DFT results

rev-vdW-DF2 gives CuAg3Mo2Te8 in F222, #22 ((010) biaxial strain, ε = +2%) a mean atomic volume of 31.4 Å3/atom.
HSE06 gives CsBiMgF6 in Imma, #74 a computed E_g of 5.56 eV.
r²SCAN gives LiYbSb in Pnma, #62 a modulus of elasticity in shear of 31.8 GPa, a modulus of elasticity in tension of 75.3 GPa, a Poisson ratio (ν) of 0.19, a ρ of 7.06 g cm⁻³, a bulk modulus of elasticity of 38.5 GPa and a universal anisotropy index A^U of 0.53.
r²SCAN predicts that Ta9O21(PO4) in I-4, #82 has a computed smallest direct gap of 3.43 eV and a computed E_gap with SO coupling of 3.27 eV.
HSE06 gives ZrTeS in P-3m1, #164 a computed E_g of 0.00 eV.
r²SCAN gives MgSc2HfS6 in R3, #146 (remark: signs depend on the cell's orientation) a piezoelectric strain coefficient d11 of -0.8 pC/N, a piezoelectric strain coefficient d14 of 3.7 pC/N, a piezoelectric strain coefficient d15 of -4.2 pC/N, a piezoelectric strain coefficient d22 of -1.0 pC/N, a piezoelectric strain coefficient d31 of -1.1 pC/N and a piezoelectric strain coefficient d33 of -0.5 pC/N.
r2SCAN+rVV10 gives amorphous GeTeSe (atomic ratio Ge:Te:Se = 17:64:19) (remark: a learned potential made the glass) a harmonic c_V at 500 K of 0.226 J/g·K and a harmonic c_V at 600 K of 0.227 J/g·K.
HSE06 predicts that SrInP in P4/nmm, #129 has a computed E_g of 0.00 eV.